First-principles data

With r²SCAN, we obtain for PtCu (C2, no. 5) a minimum distance from Cu to its nearest neighbors of 2.623 Å and a longest Cu–neighbour distance in the first coordination sphere of 2.762 Å.